With r2SCAN meta-GGA, we obtain for TaPd6Ag [P4/mmm] a bare Drude plasma energy of 4.65 eV, a minimum principal-axis bare plasma energy ħω_p,min of 3.56 eV, a position of the lowest plasmon resonance of 21.69 eV, a fraction of incident sunlight absorbed by an opaque specimen of 40 %, a VLT (10 nm film) of 11 % and a width of the hyperbolic region of 0.00 eV. With r2SCAN meta-GGA, we obtain for ScZrNi [No. 62] a bare Drude plasma energy of 2.59 eV, a minimum principal-axis bare plasma energy ħω_p,min of 2.19 eV, a position of the lowest plasmon resonance of 14.57 eV, a fraction of incident sunlight absorbed by an opaque specimen of 48 %, a VLT (10 nm film) of 26 % and a width of the hyperbolic region of 0.00 eV. Calculations on Pt$_{2}$CuAg [No. 166] with r2SCAN meta-GGA yield a bare Drude plasma energy of 7.00 eV, a minimum principal-axis bare plasma energy ħω_p,min of 5.13 eV, a position of the lowest plasmon resonance of 23.60 eV, a −Re(ε)/Im(ε) at a wavelength of 633 nm of 0.61, a fraction of incident sunlight absorbed by an opaque specimen of 30 % and a VLT (10 nm film) of 27 %. With r2SCAN meta-GGA, we obtain for NbNiCuZn [No. 216] a bare Drude plasma energy of 2.82 eV, a position of the lowest plasmon resonance of 15.44 eV, an onset of interband transitions of 0.32 eV, a fraction of incident sunlight absorbed by an opaque specimen of 44 %, a VLT (10 nm film) of 21 % and an average interband ε₂ between 800 and 2500 nm of 41. Calculations on Zr$_{2}$PtAl$_{2}$ [No. 127] with r2SCAN meta-GGA yield a bare Drude plasma energy of 2.07 eV, a minimum principal-axis bare plasma energy ħω_p,min of 1.83 eV, a position of the lowest plasmon resonance of 16.07 eV, a fraction of incident sunlight absorbed by an opaque specimen of 47 %, a VLT (10 nm film) of 20 % and a width of the hyperbolic region of 0.00 eV. Calculations on Sc$_{2}$MgPd$_{9}$ [No. 123] with r2SCAN meta-GGA yield a bare Drude plasma energy of 4.58 eV, a minimum principal-axis bare plasma energy ħω_p,min of 3.82 eV, a position of the lowest plasmon resonance of 8.80 eV, a fraction of incident sunlight absorbed by an opaque specimen of 42 %, a VLT (10 nm film) of 13 % and a width of the hyperbolic region of 0.00 eV. Calculations on Mg [I4/mmm] with r2SCAN meta-GGA yield a bare Drude plasma energy of 8.25 eV, a minimum principal-axis bare plasma energy ħω_p,min of 7.94 eV, a position of the lowest plasmon resonance of 10.89 eV, a −Re(ε)/Im(ε) at a wavelength of 633 nm of 4.1, a fraction of incident sunlight absorbed by an opaque specimen of 9 % and a VLT (10 nm film) of 26 %. Calculations on CaY$_{2}$Al [No. 123] with r2SCAN meta-GGA yield a bare Drude plasma energy of 2.96 eV, a minimum principal-axis bare plasma energy ħω_p,min of 2.76 eV, a position of the lowest plasmon resonance of 11.62 eV, a −Re(ε)/Im(ε) at a wavelength of 633 nm of 0.32, a fraction of incident sunlight absorbed by an opaque specimen of 43 % and a VLT (10 nm film) of 33 %. With r2SCAN meta-GGA, we obtain for ScGaAl [No. 62] a bare Drude plasma energy of 3.48 eV, a minimum principal-axis bare plasma energy ħω_p,min of 3.18 eV, a position of the lowest plasmon resonance of 14.75 eV, a fraction of incident sunlight absorbed by an opaque specimen of 44 %, a VLT (10 nm film) of 23 % and a width of the hyperbolic region of 0.00 eV. Calculations on Au2PtIn [P4/mmm] with r2SCAN meta-GGA yield a bare Drude plasma energy of 6.63 eV, a minimum principal-axis bare plasma energy ħω_p,min of 5.59 eV, a −Re(ε)/Im(ε) at a wavelength of 633 nm of 0.06, a fraction of incident sunlight absorbed by an opaque specimen of 38 %, a VLT (10 nm film) of 29 % and a width of the hyperbolic region of 0.00 eV. With r2SCAN meta-GGA, we obtain for La$_{4}$ON$_{3}$ [No. 221] a bare Drude plasma energy of 3.75 eV, a position of the lowest plasmon resonance of 1.43 eV, an energy width of the transparent range above the plasmon of 0.28 eV, a fraction of incident sunlight absorbed by an opaque specimen of 63 %, a VLT (10 nm film) of 72 % and an average interband ε₂ between 800 and 2500 nm of 0.82. Calculations on HfZrMnFe [F-43m] with r2SCAN meta-GGA yield a bare Drude plasma energy of 5.26 eV, a position of the lowest plasmon resonance of 17.40 eV, a fraction of incident sunlight absorbed by an opaque specimen of 43 %, a VLT (10 nm film) of 35 % and an average interband ε₂ between 800 and 2500 nm of 24.